We ran PBE on Li3SbS3 (R3c) and found that its density is 2.81 g cm⁻³, its decomposition energy (negative if stable) is 13 meV/atom and its energy of cohesion is 3.35 eV per atom.

When KFeSe2 (C2/c) is calculated with r²SCAN, the density is 3.73 g cm⁻³, the decomposition energy (negative if stable) is -51 meV/atom and the energy of cohesion is 3.57 eV per atom.

We ran r²SCAN on Mn3Fe2O8 (C2/m) and found that its density is 4.56 g cm⁻³, its decomposition energy (negative if stable) is 18 meV/atom and its energy of cohesion is 5.11 eV per atom.

We ran r²SCAN on double perovskite Ba2ZnOsO6 and found that its density is 7.85 g cm⁻³, its decomposition energy (negative if stable) is -24 meV/atom, its energy of cohesion is 5.22 eV per atom and its DOS at the Fermi level is 0.54 per eV per atom.

We ran PBEsol on TaVWC2 (R3m) and found that its density is 12.97 g cm⁻³, its ⟨d_NN⟩ is 2.104 angstrom, its cell length a is 3.018 angstrom, its cell length c is 21.41 angstrom and its average Ta-site bond length (3 nearest neighbors) is 2.137 angstrom.

When OsGe2 (C2/m) is calculated with r²SCAN, the density is 11.82 g cm⁻³, the decomposition energy (negative if stable) is -11 meV/atom, the energy of cohesion is 5.35 eV per atom and the DOS at the Fermi level is 0.09 per eV per atom. Measurements on it find a density of 11.1 g/cm³ (monoclinic, pycnometric).

We ran r²SCAN on CaIn2As2 (P63/mmc) and found that its density is 5.19 g cm⁻³, its decomposition energy (negative if stable) is -55 meV/atom and its energy of cohesion is 3.31 eV per atom.

We ran r²SCAN on Li4VO4F (I-4) and found that its density is 2.58 g cm⁻³ and its energy of cohesion is 4.98 eV per atom.

We ran r2SCAN+rVV10 on Ba2InSbSe5 (Cmc2_1) and found that its density is 5.59 g cm⁻³, its decomposition energy (negative if stable) is -11 meV/atom and its energy of cohesion is 4.00 eV per atom. Experiment gives Ba2InSbSe5 (orthorhombic) a density of 5.65 g/cm³ (153 K, calculated from X-ray cell).

We ran r²SCAN on CeZnAsN (P4/nmm) and found that its density is 6.83 g cm⁻³, its decomposition energy (negative if stable) is -112 meV/atom and its energy of cohesion is 4.42 eV per atom.

We ran r2SCAN+rVV10 on ZrSnF6 (P2/c) and found that its density is 5.01 g cm⁻³, its decomposition energy (negative if stable) is -6 meV/atom and its energy of cohesion is 5.32 eV per atom. Measurements on ZrSnF6 (phase not stated) find a density of 4.21 g/cm³ (298 K).

We ran PBE on CaAl2SiO6 (C2) and found that its density is 3.33 g cm⁻³, its decomposition energy (negative if stable) is 16 meV/atom and its energy of cohesion is 6.20 eV per atom. Experiment gives CaAl2SiO6 (diopside type, C2/c) a density of 3.435 g/cm³ (298 K, X-ray).

We ran r2SCAN+rVV10 on ordered Cs0.6Rb0.2K0.2I (R3m) and found that its density is 3.70 g cm⁻³, its decomposition energy (negative if stable) is 29 meV/atom and its energy of cohesion is 2.87 eV per atom.

When SrLa2Sn (P4/mmm) is calculated with r²SCAN, the density is 5.90 g cm⁻³, the decomposition energy (negative if stable) is 134 meV/atom, the energy of cohesion is 3.66 eV per atom and the DOS at the Fermi level is 0.94 per eV per atom.

We ran r²SCAN on ScUO4 (C2/c) and found that its density is 7.87 g cm⁻³ and its energy of cohesion is 7.14 eV per atom.

We ran r2SCAN+rVV10 on K2NiF4-type Ba2RuO4 and found that its density is 6.90 g cm⁻³, its decomposition energy (negative if stable) is -24 meV/atom, its energy of cohesion is 5.59 eV per atom and its DOS at the Fermi level is 0.26 per eV per atom.

We ran r²SCAN on thenardite (Na2SO4) and found that its density is 2.70 g cm⁻³ and its energy of cohesion is 4.32 eV per atom. As measured, it has a density of 2.68 g/cm³ (anhydrous) and a cohesive energy of 2877.2 kJ/mol (enthalpy of atomisation at 298.15 K).

When 4H-BaCrO3 is calculated with r²SCAN, the density is 6.16 g cm⁻³, the decomposition energy (negative if stable) is 41 meV/atom, the energy of cohesion is 5.45 eV per atom and the DOS at the Fermi level is 0.64 per eV per atom.

When Cs2Cd3Se4 (Ibam) is calculated with r2SCAN+rVV10, the density is 5.31 g cm⁻³ and the energy of cohesion is 2.87 eV per atom.

We ran r2SCAN+U on KSrCo2O4 (I-4) and found that its density is 4.50 g cm⁻³ and its decomposition energy (negative if stable) is 57 meV/atom.

We ran r2SCAN+rVV10 on Rb3AuSi4 (Pmmn) and found that its density is 3.77 g cm⁻³, its decomposition energy (negative if stable) is -32 meV/atom and its energy of cohesion is 3.39 eV per atom.

When NiCoO(PO4) (C2/c) is calculated with r2SCAN+U, the density is 4.50 g cm⁻³.

We ran PBE on CePt3Be6 (P63/m) and found that its density is 10.23 g cm⁻³, its decomposition energy (negative if stable) is -9 meV/atom, its energy of cohesion is 4.98 eV per atom and its DOS at the Fermi level is 0.55 per eV per atom.

When HfO2 (P6_3/mmc) is calculated with r²SCAN, the density is 11.25 g cm⁻³, the decomposition energy (negative if stable) is 654 meV/atom and the energy of cohesion is 7.16 eV per atom. In experiments on HfO2 (phase not stated), the cohesive energy is 7.815 eV per atom (heats of formation). In experiments on HfO2 (tetragonal, P42/nmc), the density is 10.01 g/cm³ (high-temperature phase).

We ran r²SCAN on Sc6Hg2B (P-3m1) and found that its density is 6.05 g cm⁻³, its energy of cohesion is 3.80 eV per atom and its DOS at the Fermi level is 0.54 per eV per atom.

When Cs2PdTeSe (Imm2) is calculated with r2SCAN+rVV10, the density is 5.53 g cm⁻³, the decomposition energy (negative if stable) is 12 meV/atom and the energy of cohesion is 3.26 eV per atom.

When Co3MnF12 (P-1) is calculated with r2SCAN+U, the density is 3.96 g cm⁻³ and the decomposition energy (negative if stable) is 16 meV/atom.

We ran r²SCAN on Li2MgCl4 (Pc) and found that its density is 1.77 g cm⁻³ and its decomposition energy (negative if stable) is 51 meV/atom.

We ran r2SCAN+rVV10 on AgGe2SbTe4 (Cmmm) and found that its density is 6.80 g cm⁻³, its energy of cohesion is 3.07 eV per atom and its DOS at the Fermi level is 0.05 per eV per atom.

We ran r²SCAN on AgBi2 (R3m) and found that its density is 9.72 g cm⁻³, its decomposition energy (negative if stable) is 221 meV/atom, its energy of cohesion is 2.26 eV per atom and its DOS at the Fermi level is 0.43 per eV per atom.

We ran PBE on Cs2NaEuCl6 (Fm-3m) and found that its density is 3.26 g cm⁻³, its decomposition energy (negative if stable) is -10 meV/atom, its energy of cohesion is 3.34 eV per atom and its DOS at the Fermi level is 1.10 per eV per atom.

We ran r2SCAN+D4 on bulk Janus 2H-MoSeS and found that its density is 5.91 g cm⁻³ and its decomposition energy (negative if stable) is 6 meV/atom.